Computed values

Within r2SCAN, Ti4TaNi5Sn5 [#160] is found to have a tin 5s occupation number per atom of 1.4, a normalized first moment of the occupied Sn 5s projected density of states about EF of -8.62 eV, a tin 5p occupation number per atom of 3.2 and a normalized first moment of the occupied Sn 5p projected density of states about EF of -3.57 eV.
Within r2SCAN+rVV10, C8H14CuN4O6 [#4] is found to have a copper 3d occupation number per atom of 9.3, a centre of gravity of the occupied Cu 3d states with respect to the top of the valence band of -2.08 eV, a carbon 2p occupation number per atom of 2.2, a centre of gravity of the occupied C 2p states with respect to the top of the valence band of -5.94 eV, an oxygen 2p occupation number per atom of 4.7 and a centre of gravity of the occupied O 2p states with respect to the top of the valence band of -3.85 eV.